| Formula | Space group | System | Functional | Result |
|---|---|---|---|---|
| Ba3MgO9Ru2(0001) surface | #194 | slab: large | RPBE | energy of hydrogen adsorption with the revised Perdew–Burke–Ernzerhof (RPBE) functional -0.70 eV; CH3 adsorption energy (RPBE) 0.63 eV; H adsorption energy minus CH3 adsorption energy (RPBE) -1.33 eV |
| AsPPd(100) surface | #60 | - | RPBE | energy of hydrogen adsorption with the revised Perdew–Burke–Ernzerhof (RPBE) functional -0.05 eV |
| Se4V3(20-1) surface | #12 | slab: large | RPBE | energy of hydrogen adsorption with the revised Perdew–Burke–Ernzerhof (RPBE) functional 0.67 eV |
| IrCu2Zn5 | P4/mmm | (112) surface, slab: large | RPBE | energy of hydrogen adsorption with the revised Perdew–Burke–Ernzerhof (RPBE) functional -0.39 eV; energy of sulfur adsorption with the revised Perdew–Burke–Ernzerhof (RPBE) functional -1.02 eV; RPBE adsorption energy of H relative to that of S 0.63 eV |
| GeN2Ti3(10-10) surface | #194 | - | RPBE | energy of hydrogen adsorption with the revised Perdew–Burke–Ernzerhof (RPBE) functional 0.125 eV |
| Ca2Pt6B | Fm-3m | (111) surface | RPBE | energy of hydrogen adsorption with the revised Perdew–Burke–Ernzerhof (RPBE) functional -0.646 eV; CO adsorption energy (RPBE) -1.64 eV; H adsorption energy minus CO adsorption energy (RPBE) 0.99 eV |